DFT results

Crystal & Space group & Theory & Specific heat (300 K) [kJ/(kg K)] & Electronic contribution to the heat capacity [J/(mol K)] \\
\hline
cubic Ti₄Co₇Ge₆ & Im-3m, No. 229 & r2SCAN & 0.384 & 5 \\
YPtP & P-6m2 & r2SCAN & 0.227 & 0.6 \\
monoclinic Ni₄Ge₃Si & P2₁/m, No. 11 & r2SCAN & 0.392 & 1.6 \\